{"compound": "tetragonal SnGeO₄", "space_group": "P4̄2₁m", "method": "PBEsol", "unit cell volume [Å³]": 129.3, "number of formula units Z": 2}
{"compound": "Ni5Li", "space_group": "P4/mmm", "method": "r2SCAN", "unit cell volume (Z = 1) [Å³]": 65.54}
{"compound": "monoclinic Ti₄Co₂AgIn₄", "space_group": "P2/m", "method": "r2SCAN", "unit cell volume [Å³]": 193.2, "number of formula units Z": 1}
{"compound": "rhombohedral LiFeF₆", "space_group": "R3̄", "method": "PBEsol", "unit cell volume (hexagonal axes) [Å³]": 323.1, "number of atoms in the cell": 24}
{"compound": "orthorhombic Ge₅S₃Se₂", "space_group": "Immm", "method": "PBEsol", "unit cell volume (20 atoms) [Å³]": 400.2, "volume per atom [Å³]": 20.01}
{"compound": "MgTiRu2", "space_group": "P4/mmm", "method": "PET-OMat-S (machine-learned potential)", "unit cell volume [Å³]": 59.96, "number of atoms in the cell": 4, "volume per atom [Å³]": 14.99}
{"compound": "triclinic HfGeCl₈", "space_group": "P1̄", "method": "HSEsol", "unit cell volume (20 atoms) [Å³]": 687.0}
{"compound": "rhombohedral Hg₂SSe", "space_group": "R3m", "method": "PBE", "unit cell volume (hexagonal axes, 12 atoms) [Å³]": 349.1, "volume per atom [Å³]": 29.09}